DFT results

| Formula | Space group | Theory | Result |
|---|---|---|---|
| InGaAlAs3 | Cm | GFN1-xTB (tight binding) | unit cell volume (12 atoms) 282.8 Å³ |
| tetragonal Ag2CaSiTe4 | I-42m | hybrid DFT (HSE06) | cell volume V 532.7 Å³; number of atoms in the cell 16 |
| trigonal Cd2SeTe | P3m1 | MACE-MPA-0+D3(BJ) (machine-learned potential) | unit cell volume 128.0 Å³; number of formula units Z 1 |
| hexagonal Mg3La | P6_3/mmc | DFT (r2SCAN) | cell volume V (Z = 2) 219.8 Å³ |
| Ba2TaO4 | I4/mmm | DFT (r2SCAN) | conventional cell volume 224.1 Å³; number of atoms in the cell 14 |
| triclinic Co5CrO12 | P-1 | r²SCAN+U+rVV10 | cell volume V (18 atoms) 179.6 Å³ |
| trigonal SrSbAsO6 | P312 | optPBE-vdW | unit-cell volume (Z = 1) 126.2 Å³ |
| orthorhombic In3GaAs2Sb2 | Amm2 | PET-OMat-S (machine-learned potential) | unit-cell volume 503.4 Å³; number of formula units Z 2 |
| Ag2In2S3Se | C2 | DFT (PBEsol) | unit cell volume 394.1 Å³; number of atoms in the cell 16; volume per atom 24.63 Å³ |
| tetragonal Sr2TiCoO6 | P4/mmm | DFT (PBEsol) | unit-cell volume 111.4 Å³; number of atoms in the cell 10 |
| Tl2Ag2SnTe4 | Fmm2 | hybrid DFT (HSE06) | unit cell volume 1153 Å³; number of atoms in the cell 36 |
| orthorhombic HfVNb2Si8 | Imm2 | MACE-MPA-0 (machine-learned potential) | volume of the conventional unit cell 355.0 Å³; number of formula units Z 2 |
| SiSn | P63mc | MACE-MPA-0 (machine-learned potential) | conventional cell volume 109.5 Å³; number of formula units Z 2 |
| trigonal Ba2NiAg3Si2 | P3m1 | HSEsol+SOC | conventional cell volume 185.7 Å³; number of atoms in the cell 8 |
| CrB-type calcium monosilicide | - | PBE+D3(BJ) | volume of the conventional unit cell (8 atoms) 182.2 Å³ |
| orthorhombic Hf3ZrNi4 | Imm2 | DFT (r2SCAN) | volume of the conventional unit cell 257.8 Å³; number of formula units Z 2 |